Compound  Space group  Functional  Electronic permittivity  Refractive index  Birefringence  Reflectance below the gap  Electronic polarisability [Å³ per formula unit]
half-Heusler ZrPtSn  -  HSE06 hybrid DFT  14.7  3.84  0.000  0.344  12.7
SrWON$_{2}$  P1, #1  HSE06 hybrid DFT  7.67  2.77  0.291  0.220  10.6